Calculated properties

compound & space group & case & functional & remark & result \\
\hline
largely disordered CuMg deposited on HfO$_2$, with 7 interfacial O atoms per nm² & - & - & r2SCAN with HSE06 band edges & a learned potential made the glass; doubtful & p-type Schottky barrier height 4.215 eV \\
orthorhombic Co1 Mn1 Rh1 Sn1 & Pmmm, No. 47 & - & r²SCAN & doubtful: it relaxed to a cell whose proportions differ from the given one's by over 8% & incompressibility 155 GPa \\
tetragonal Ni1 Pt6 Sc1 & P4/mmm, No. 123 & - & r²SCAN & - & ħω_p 4.07 eV; square root of the mean-square Fermi velocity 3.15 ×10⁵ m/s; resistivity–mean free path product (ρλ) 10.6 ×10⁻¹⁶ Ω m²; min. plasma freq. 3.84 eV; largest principal plasma frequency 4.17 eV; ρλ along the most favorable axis 10.1 ×10⁻¹⁶ Ω m² \\
tetragonal Cu1 Pt5 & P4/mmm, No. 123 & - & r²SCAN & - & theoretical density 19.53 g/cm^3; nearest-neighbor distance averaged over all atoms 2.706 Å; lattice parameter a 2.770 Å; cell parameter along the c axis 11.51 Å; minimum Pt–neighbor distance d$_{min}$ 2.642 Å \\
orthorhombic F2 N1 Nb1 & Pbca, No. 61 & - & r2SCAN+rVV10 & - & cell volume per atom 12.1 A^3/atom \\
monoclinic Mg1 Ni4 Sn5 & C2/m, No. 12 & - & r²SCAN & - & resistivity × MFP, worst axis 20.6 ×10⁻¹⁶ Ω m² \\
monoclinic Ir1 Li1 Na2 O4 & P2/m, No. 10 & - & r²SCAN & - & calculated E$_g$ (direct) 1.11 eV; calculated fundamental gap including spin–orbit effects 0.68 eV \\
cubic Cr1 Ga1 Mn2 & Fm$\bar{3}$m, No. 225 & biaxial ε$_∥$ = +1.2%, (001) plane & PBEsol & doubtful & net magnetization 0.25 μB per atom \\
tetragonal Au1 Pt9 V2 & P4/mmm, No. 123 & - & r²SCAN & - & Fermi-level density of states 0.92 per eV per atom \\
orthorhombic Ca2 La1 Pd1 Pt2 Sn3 & Amm2, No. 38 & - & PET-OMat-S (machine-learned potential) & - & incompressibility 78 GPa \\
TmP5 & P21/m & - & r²SCAN & 4f levels left out & hydrostatic pressure coefficient of the energy gap -18.8 meV/GPa; calculated derivative of the band gap with respect to ln V 1.34 eV; calculated slope of the minimum direct gap vs. ln(V/V$_0$) 0.60 eV; bulk modulus of elasticity 70.9 GPa \\
defect chalcopyrite HgAl$_2$Se$_4$ & I$\bar{4}$, No. 82 & - & r²SCAN & - & rms vibrational amplitude of mercury along a single axis at T = 298 K 0.143 Å; rms vibrational amplitude of aluminum along a single axis at T = 298 K 0.105 Å; rms vibrational amplitude of selenium along a single axis at T = 298 K 0.108 Å \\
CaHfV2O8 & I-4m2 & - & r²SCAN & - & ε$_s$ 14.7 \\
CuSe$_2$ (101) covered by TiAlN$_2$ (001) [rock salt (100)] & - & - & r2SCAN+rVV10 & - & ideal work of separation 1.99 J m⁻²; smallest cross-interface atomic separation 2.55 Å; interfacial contact potential -3.59 eV \\
Sc(IO3)3 & R-3 & - & r2SCAN+rVV10 & - & E$_{exf}$ 35.8 meV/Å²; E$_{exf}$ per atom 113 meV atom⁻¹; ionization potential of the 2D sheet 7.21 eV \\
tetragonal Ba2 O1 & P4/nmm, No. 129 & - & r2SCAN+rVV10 & - & calculated energy gap 0.00 eV \\
trigonal O1 Se1 Zn2 & P3m1, No. 156 & 1 GPa & LDA & without LO-TO splitting & highest phonon wavenumber at q = 0 (without LO–TO splitting) 489 1/cm \\
tetragonal Ru1 Ta4(310) surface & I4/m, No. 87 & - & r²SCAN & - & vacuum work function 4.67 eV \\
K2MoBr4F2 & Fmmm & - & HSE06 & - & calculated E$_g$ (direct) 1.89 eV \\
trigonal caesium hexafluoroplatinate(IV) (Cs$_2$PtF$_6$) & P$\bar{3}$m1, No. 164 & - & r²SCAN & - & incompressibility 25 GPa \\
tetragonal Ga1 Pd6 Sn1 & P4/mmm, No. 123 & - & r²SCAN & - & density of states at the Fermi level with spin-orbit coupling 0.70 per eV per atom \\
monoclinic Cd1 Mg1 S2 & C2/m, No. 12 & - & r²SCAN & - & modulus of rigidity (G) 19.9 GPa; tensile modulus 54.1 GPa; lateral contraction ratio ν 0.36; theoretical density 3.67 g/cm^3; bulk modulus of elasticity 62.7 GPa; universal anisotropic index 1.2 \\
SrYSi4N7 & P63mc & - & r²SCAN & - & maximum clamped-ion Pockels coefficient 1.10 pm/V \\
monoclinic Ca1 Ce2 Cs2 S6 & C2/m, No. 12 & - & r2SCAN+rVV10 shifted to the HSE06 gap & - & long-wavelength index of refraction 2.19; ε$_∞$ 4.81; index of refraction at 589 nm 2.40; birefringence in the long-wavelength limit 0.187; refractive-index anisotropy at 589 nm 0.305; threshold energy for direct absorption of 1 per micrometer 2.66 eV \\